{"formula": "Mg2CdZn3Se6", "sg": "P3m1", "xc": "PET-OMat-S (machine-learned potential)", "conventional cell volume [Å³]": 309.0, "number of formula units Z": 1}
{"formula": "4H-Si", "xc": "GFN1-xTB (tight binding)", "conventional cell volume [Å³]": 176.0, "number of atoms in the cell": 8}
{"formula": "ordered In0.8Al0.2Sb0.4As0.6", "sg": "R3m", "xc": "r2SCAN meta-GGA", "conventional cell volume (hexagonal axes) [Å³]": 900.4, "number of atoms in the cell": 30}
{"formula": "Ca2Au2SeTeF2", "sg": "P4mm", "xc": "HISS", "conventional cell volume (8 atoms) [Å³]": 156.0}
{"formula": "Cr2GaC", "sg": "P63/mmc", "xc": "optB88-vdW", "conventional cell volume (8 atoms) [Å³]": 89.84}
{"formula": "TaWCo4", "sg": "Cmmm", "xc": "DFT (PBEsol)", "conventional cell volume [Å³]": 147.9, "number of formula units Z": 2}
{"formula": "W2B3", "sg": "Imm2", "xc": "DFT (PBEsol)", "conventional cell volume [Å³]": 96.18, "number of formula units Z": 2}
{"formula": "MgPd3Au2", "sg": "P-3m1", "xc": "HSE06 hybrid DFT", "conventional cell volume [Å³]": 96.61, "number of formula units Z": 1}
{"formula": "SnTaO3", "sg": "C2", "xc": "r2SCAN meta-GGA", "conventional cell volume (Z = 4) [Å³]": 334.0}
{"formula": "CrWN2", "sg": "P-6m2", "xc": "DFT (PBE)", "remark": "not the ground state", "conventional cell volume [Å³]": 37.95, "number of formula units Z": 1}
{"formula": "Mn6IrGe", "sg": "Fm-3m", "xc": "r2SCAN meta-GGA", "conventional cell volume (Z = 4) [Å³]": 453.1}
{"formula": "BaHf(BO3)2", "sg": "R-3c", "xc": "PBE0", "conventional cell volume (hexagonal axes) [Å³]": 786.0, "number of atoms in the cell": 60}
{"formula": "CoSn2", "sg": "I4/mcm", "xc": "vdW-DF3-opt1", "conventional cell volume [Å³]": 216.7, "number of atoms in the cell": 12}
{"formula": "Fe2PtPd", "sg": "Pmmm", "xc": "PET-OMat-S (machine-learned potential)", "conventional cell volume [Å³]": 52.40, "number of formula units Z": 1, "volume per atom [Å³]": 13.10}
{"formula": "Ca2Zr3O8", "sg": "C2/m", "xc": "DFT (PBEsol)", "conventional cell volume [Å³]": 367.3, "number of formula units Z": 2, "volume per atom [Å³]": 14.13}
{"formula": "CsCl-type CoTi", "xc": "DFT (PBE)", "conventional cell volume (Z = 1) [Å³]": 26.45}